1. NdRh₂Ge₂ (I4/mmm, tetragonal): GGA-PBE unit cell volume (10 atoms) 184.0 Å³
2. tetraarsenic triselenide (R3̄m, rhombohedral): r2SCAN+D3(BJ) unit cell volume (hexagonal axes) 953.2 Å³, number of formula units Z 6
3. CuGa₃As₂Se₂ (P4̄m2, tetragonal): DFT-LDA unit cell volume (8 atoms) 173.6 Å³
4. TbN (Fm-3m): PET-OMat-S (machine-learned potential) unit cell volume 120.8 Å³, number of formula units Z 4
5. CaZrAs₂O₈ (C2/m, monoclinic): GGA-PBEsol unit cell volume 341.5 Å³, number of atoms in the cell 24
6. LaYSn2 (P4/mmm): r2SCAN+SOC unit cell volume 115.1 Å³, number of atoms in the cell 4
7. Ti2CoAl4 (Cm): HSE12s unit cell volume 206.9 Å³, number of formula units Z 2
8. CuTi₄Al₅ (P4/mmm, tetragonal): r2SCAN meta-GGA unit cell volume (Z = 1) 154.3 Å³
9. Nb6AsP5 (Cm): GGA-PBE unit cell volume (Z = 2) 390.0 Å³, volume per atom 16.25 Å³
10. niobium carbide (P6₃/mmc, hexagonal): GGA-PBE unit cell volume (4 atoms) 44.95 Å³
11. infinite-layer SrCuO₂: GGA-PBEsol unit cell volume 52.05 Å³, number of formula units Z 1
12. Na₂Ga(SO₄)F₃ (Pbcn, orthorhombic): r2SCAN meta-GGA unit cell volume 549.1 Å³, number of atoms in the cell 44, volume per atom 12.48 Å³
13. CdZn₂TeI₂Br₂ (I4̄m2, tetragonal): r2SCANh unit cell volume (Z = 2) 560.5 Å³
14. pyrophanite (MnTiO3) (R-3): optB86b-vdW unit cell volume (hexagonal axes, Z = 6) 320.1 Å³
15. AuVO3 (Pnna): r2SCAN+U unit cell volume 406.6 Å³, number of formula units Z 4, volume per atom 20.33 Å³
16. V₂ZnN (Cmcm, orthorhombic): GGA-PBEsol unit cell volume 176.3 Å³, number of atoms in the cell 16
17. MgTi₁₄O₂₅ (P1, triclinic): r2SCAN+U unit cell volume 941.6 Å³, number of atoms in the cell 80, volume per atom 11.77 Å³
18. Mn2Ta5 (I4/mmm): GGA-PBEsol unit cell volume (Z = 2) 218.9 Å³, volume per atom 15.64 Å³
19. Fe₂CoZn (P4mm, tetragonal): PET-OMat-S (machine-learned potential) (remark: doubtful: it relaxed to a cell whose proportions differ from the given one's by over 8%) unit cell volume 47.78 Å³, number of atoms in the cell 4
20. CaCo₂O₄ (P2₁/m, monoclinic): r2SCAN+U unit cell volume (Z = 2) 149.5 Å³
21. TaV₃Co₄Ge₄ (Cm, monoclinic): r2SCAN meta-GGA unit cell volume (Z = 4) 619.6 Å³, volume per atom 12.91 Å³
22. hafnium silicate (I4₁/amd, tetragonal): r2SCAN meta-GGA unit cell volume 258.0 Å³, number of atoms in the cell 24
23. Eu(NO3)(OH)2 (P21): r2SCAN+rVV10 unit cell volume (Z = 2) 176.8 Å³
24. CaPbPoTe (P4/mmm, tetragonal): r2SCAN+rVV10 unit cell volume (Z = 1) 137.6 Å³